| crystal | symmetry | system | theory | frequency at which the normalised accumulated lattice thermal conductivity for 100 nm crystallites reaches 50% [cm^-1] | frequency at which the normalised accumulated lattice thermal conductivity for 100 nm crystallites reaches 90% [cm^-1] |
|---|---|---|---|---|---|
| SnTe2Se6 | C2/m | at 300 K | r2SCAN+rVV10 | 40 | 102 |
| tetragonal ZnCr<sub>5</sub>S<sub>8</sub> | I-4m2, #119 | 300 K | r2SCAN | 79 | 194 |
| monoclinic Ba<sub>3</sub>SrCa<sub>2</sub>Te<sub>6</sub> | C2/m, #12 | 600 K | r2SCAN+rVV10 | 48 | 87 |
| alpha-MnF<sub>4</sub> | - | 300 K | r2SCAN+U | 49 | 174 |
| rhombohedral CoGeTe<sub>3</sub> | R-3, #148 | 300 K | r2SCAN+rVV10 | 53 | 83 |
| hexagonal Ce<sub>3</sub>MgAlS<sub>7</sub> | P6<sub>3</sub>, #173 | 300 K | r2SCAN | 47 | 166 |
| rhombohedral Lu<sub>2</sub>O<sub>3</sub> | R-3c, #167 | 600 K | r2SCAN | 70 | 163 |
| rhombohedral K<sub>4</sub>CdCl<sub>6</sub> | R-3c, #167 | 300 K | r2SCAN+rVV10 | 39 | 124 |
| orthorhombic Na<sub>3</sub>VOS<sub>3</sub> | Cmc2<sub>1</sub>, #36 | 300 K | r2SCAN | 48 | 221 |
| AgAsO4 | C2/c | at 600 K | r2SCAN | 68 | 217 |
| hexagonal CsNdO<sub>2</sub> | P6<sub>3</sub>/mmc, #194 | 600 K | r2SCAN | 76 | 164 |
| tetragonal GaCrMoO<sub>6</sub> | P4<sub>2</sub>nm, #102 | 600 K | r2SCAN+U | 111 | 276 |
| 2H-AuAlO<sub>2</sub> | - | 300 K | r2SCAN | 150 | 389 |
| alpha-Ce<sub>2</sub>S<sub>3</sub> | Pnma, #62 | 300 K | r2SCAN | 63 | 134 |
| NaCaAsO4 | Pnma | at 600 K | r2SCAN | 70 | 162 |
| Ho3GaO6 | Cmc21 | at 300 K | r2SCAN | 65 | 189 |
| BaSr3Sn2 | Pmc21 | at 600 K | r2SCAN | 33 | 86 |
| Tl2Nb3Br9 | C2/m | at 300 K | r2SCAN+rVV10 | 17 | 46 |
| cubic Na<sub>8</sub>HfSb<sub>4</sub> | Fd-3m, #227 | 300 K | r2SCAN+rVV10 | 29 | 85 |
| monoclinic ZnBe<sub>2</sub>Te<sub>3</sub> | Cc, #9 | 600 K | r2SCAN | 61 | 123 |
| rhombohedral Ba<sub>4</sub>Ta<sub>2</sub>WO<sub>12</sub> | R3m, #160 | 600 K | r2SCAN | 61 | 329 |
| β-LiVO(PO<sub>4</sub>) | - | 600 K | r2SCAN+U | 96 | 843 |
| AlTaO4 | I41/a | at 300 K | r2SCAN | 99 | 412 |
| trigonal MgSnTe<sub>2</sub> | P3m1, #156 | 300 K | r2SCAN+rVV10 | 38 | 73 |